First-principles data

Formula	Space group	System	Theory	Remark	Result
ZnAs2O4	P21/c	Li on Zn's site, in the growth that favours it most	r2SCAN+rVV10 with HSE06 band edges	further charges may be stable	charge-state 0 formation energy (EF at the VB maximum) 1.61 eV; charge-state -1 formation energy (EF at the VB maximum) 2.81 eV
CrPd4	I4/m	-	hybrid DFT (HSE06)	not the ground state; doubtful: it includes the strain energy of another functional's geometry	ΔHf -0.20 eV per atom
O6SbScZn2	R3	electron transport	r2SCAN + SOC	-	thermopower S with 1e+18 carriers/cm³ at 600 K -447 uV/K; thermopower S with 1e+19 carriers/cm³ at 600 K -254 uV/K; thermopower S with 1e+20 carriers/cm³ at 600 K -94 uV/K
InIrLaO6	P-31c	-	DFT (r2SCAN)	-	convex hull distance ΔE_hull 42 meV per atom; cohesive energy Ec 5.26 eV per atom; calculated density 7.01 g/cc; E_form (SOC) -1.878 eV per atom
CuGeMgO4	Imma	-	DFT (r2SCAN)	-	Pugh's ductility index (B/G) 2.53; longitudinal sound velocity 7.11 km/s; vt 3.62 km/s; average sound speed v_avg 4.05 km/s; TD 553 K; minimum lattice thermal conductivity 1.7 W/m-K
Sn2SrTe3	Immm	-	DFT (LDA)	-	ΔHf -0.73 eV per atom
Ag2Ga2S3Se	C2	H_i defect, under the most favorable growth conditions for the defect	r2SCAN with HSE06 band edges	-	charge-state +1 formation energy (EF at the VB maximum) 0.37 eV; charge-state 0 formation energy (EF at the VB maximum) 2.37 eV; charge-state -1 formation energy (EF at the VB maximum) 3.64 eV
KLi4Rb3Te4	I4mm	-1% (001) biaxial strain	N12	doubtful	hole conductivity effective mass (directional harmonic mean) 0.798 m0
Li2FeV(PO4)2(OH)2	P-1	-	hybrid DFT (HSE06)	-	computed electronic band gap 2.65 eV
AgMnO2	C2/m	-	HISS	not the ground state	cell volume per atom 12.6 Å³ per atom
O8Zn2Zr3	C2/m	-	PBE0	-	wavenumber of the lowest-lying optical phonon at the Brillouin zone centre (negative if imaginary) 81.24 cm^-1
AuCo2Hf5	I4/mcm	-	DFT (r2SCAN)	-	electric field gradient Vzz at Co 3.26 ×10²¹ V/m²; η of the EFG at Co 0.81; size of the Co NMR quadrupolar coupling CQ 33.1 MHz; highest pure quadrupole resonance frequency of cobalt 6.59 MHz